Compound & Symmetry & System & Functional & Remark & Result \\
\hline
monoclinic Rb$_3$PrBi$_2$Se$_6$ (rubidium praseodymium bismuth selenide) & C2/m, #12 & - & r2SCAN+rVV10 & 4f levels left out & computed band gap 2.3 eV \\
monoclinic Y$_3$IrGe$_3$ (yttrium iridium germanide) & C2/m, #12 & - & r2SCAN & - & unscreened Drude ħω_p 2.55 eV; unscreened plasma energy (minimum over polarisation directions) 1.98 eV; energy of the lowest plasmon mode 15.92 eV; total solar absorptance of an opaque surface 51 %; visible transmittance T$_{vis}$ at a film thickness of 10 nm 33 %; width of the hyperbolic frequency range 0.00 eV \\
orthorhombic ScGaS$_3$ (scandium gallium sulfide) & Pnma, #62 & electron transport & r2SCAN with spin–orbit coupling & - & thermopower at 300 K for a doping level of 1e+18 cm⁻³ -626 uV/K; thermopower at 300 K for a doping level of 1e+19 cm⁻³ -428 uV/K; thermopower at 300 K for a doping level of 1e+20 cm⁻³ -237 uV/K; thermopower at 300 K for a doping level of 1e+21 cm⁻³ -86 uV/K \\
tetragonal Ca-La-Sn compound Ca$_2$LaSn & P4/mmm, #123 & - & r2SCAN & - & optical absorption per unit volume of a small spherical particle in water between 400 and 700 nm 20 μm²/μm³; optical absorption per unit volume of a small spherical particle in water between 700 and 1350 nm 7.0 μm²/μm³ \\
orthorhombic Co-Ni-Pt compound CoNiPt$_2$ & Cmmm, #65 & - & r2SCAN & - & magnetisation μ$_{0M}$ 0.84 T; electron spin polarisation at ε$_F$ -58 % \\
trigonal Ag$_{25}$Bi$_3$O$_{18}$ (silver bismuth oxide) & P-3, #147 & oxygen vacancy, Wyckoff position 6g (0.08, 0.17, 0.7), in equilibrium with the host's decomposition products & r2SCAN with HSE06 band edges & further charges may be stable; From another starting structure this defect rearranged the whole cell, so a lower form exists, its energies are upper limits, and its levels may be wrong & formation energy (E$_F$ = E$_g$/2) 0.68 eV \\
monoclinic HgZrS$_2$ (mercury zirconium sulfide) & P2/m, #10 & - & r2SCAN+rVV10 & - & volume per atom 25 Å³ per atom \\
ZrRuTe & F-43m & - & r2SCAN & - & mean on-site force constant Φ$_{ii}$ of Zr 188 N/m; mean on-site force constant Φ$_{ii}$ of Ru 194 N/m; mean on-site force constant Φ$_{ii}$ of Te 182 N/m \\
trigonal CaAlSnH (calcium aluminum tin hydride) & P3m1, #156 & - & r2SCAN & - & nearest-neighbour Al–H distance 1.71 angstrom; nearest-neighbour Ca–H distance 2.57 angstrom; nearest-neighbour Al–Sn distance 2.64 angstrom \\
tetragonal In$_2$SnSe (indium tin selenide) & I-42d, #122 & free holes & r2SCAN with spin–orbit coupling & The undoped crystal's own electrons and holes change the coefficient by 10 μV/K or more up to 10¹⁹ per cm³ at 300 K, up to 10²⁰ at 600 K and up to 10²⁰ at 900 K, and the second set's often at heavier doping and lower temperature too. Those values, of which some even have their sign reversed, hang on the gap, and on giving electrons and holes the same relaxation time. r2SCAN can close a real gap & peak relaxation-time-normalized power factor at 300 K with S at least 100 μV K⁻¹ in absolute value 6.1 ×10¹⁰ W/(m K² s) \\
triclinic BaCuP$_2$O$_7$ & P-1, #2 & (001) surface, outermost layer BaO, subsurface PO$_2$ & r2SCAN & - & local magnetic moment of the topmost Cu atoms 0.71 μB \\
hexagonal Mn$_3$ZnC$_2$ (manganese zinc carbide) & P6$_3$/mmc, #194 & - & r2SCAN & - & electric field gradient V$_{zz}$ at Zn -6.72 ×10²¹ V/m²; Zn quadrupolar asymmetry parameter η$_Q$ 0.00; magnitude of C$_Q$(Zn) 19.8 MHz; highest-frequency Zn NQR line 5.95 MHz; electric field gradient V$_{zz}$ at C 0.59 ×10²¹ V/m²; C quadrupolar asymmetry parameter η$_Q$ 0.00 \\
Ti2WGa & P4/mmm & - & r2SCAN & - & electric field gradient V$_{zz}$ at Ti -0.15 ×10²¹ V/m²; Ti quadrupolar asymmetry parameter η$_Q$ 0.00; magnitude of C$_Q$(Ti) 0.924 MHz; highest-frequency Ti NQR line 0.198 MHz; electric field gradient V$_{zz}$ at W 23.2 ×10²¹ V/m²; W quadrupolar asymmetry parameter η$_Q$ 0.00 \\
tetragonal Cu-Au-Zn compound Cu$_9$Au$_2$Zn & P4/mmm, #123 & - & r2SCAN & - & formation energy 0.0 eV per atom \\
Si2Te3S & Cm & - & r2SCAN+rVV10 and r2SCAN & - & electron polaron coupling constant α 0.331; polaron binding energy E$_{pol}$ (electron) 15 meV; electron polaron effective mass 0.55 mₑ; hole–LO-phonon Fröhlich coupling α$_h$ 0.503; hole polaron stabilization energy 23 meV; polaron-renormalized hole effective mass 1.4 mₑ \\
orthorhombic Ra$_2$In$_2$O$_5$ (radium indium oxide) & Ima2, #46 & vanadium on the indium site, on the 4b lattice site at 0.25, 0.56, 0.02 & r2SCAN with HSE06 band edges & further charges may be stable & number of unpaired electrons (q = +2) 0.00; number of unpaired electrons (q = +1) 1 \\
FrK2Ag3Bi2 & R-3m & - & TPSS & doubtful: it includes the strain energy of another functional's geometry & formation energy -0.2 eV per atom \\
ullmannite-type BiIrS & - & - & HSE06 & - & optical permittivity ε$_{opt}$ 17.0; refractive index (RI) 4.13; birefringence Δn 0.000; below-gap reflectance 0.372; electronic polarizability volume 11.9 Å³ per formula unit \\
tetragonal CaPtN (calcium platinum nitride) & P4$_2$/mmc, #131 & - & HSEsol & - & density of states within about 0.4 eV of the Fermi energy 0.238 states/eV per atom \\
Sc6NiPt5 & Cmmm & - & r2SCAN & - & shear modulus μ 44.3 GPa; Young modulus 120 GPa; Poisson's coefficient ν 0.36; theoretical density 10.4 g/cm³; bulk modulus −V(∂P/∂V) 142 GPa; universal elastic anisotropy (A$_U$) 0.28 \\
TeSe4 & Cc & - & r2SCAN & signs depend on the cell's orientation & second-harmonic generation coefficient d33 -568 pm/V; second-harmonic generation coefficient d13 293 pm/V; second-harmonic generation coefficient d11 115 pm/V; second-harmonic generation coefficient d12 89.5 pm/V; second-harmonic generation coefficient d31 -55.9 pm/V; second-harmonic generation coefficient d32 -41.9 pm/V \\
YPSe3S & P-1 & - & r2SCAN+rVV10 & - & elastic constant C$_{44}$ 6.7 GPa; elastic constant C$_{55}$ 9.9 GPa; elastic constant C$_{66}$ 15.9 GPa; elastic constant C$_{14}$ 4.0 GPa; elastic constant C$_{15}$ -5.4 GPa; elastic constant C$_{16}$ -11.4 GPa \\
tetragonal Ti-Ni-Ir compound TiNi$_2$Ir & P4/mmm, #123 & - & r2SCAN with spin–orbit coupling & - & titanium orbital moment m$_{orb}$ for S ∥ c -0.003 μB; iridium orbital moment m$_{orb}$ for S ∥ c 0.021 μB; orbital contribution to the Ti magnetic moment with spins oriented along the a axis -0.001 μB \\
a-Si$_{28.1}$Zr$_{9.4}$O$_{37.5}$N$_{25}$ & - & - & r2SCAN+rVV10 & a learned potential made the glass & minimum thermal conductivity κ$_{min}$ at 300 K from the Cahill model 1.2 W/m-K; Cahill-Pohl minimum thermal conductivity at high temperature 1.5 W/m-K; longitudinal sound velocity v$_l$ 6.96 km s⁻¹; transverse sound velocity 3.85 km s⁻¹ \\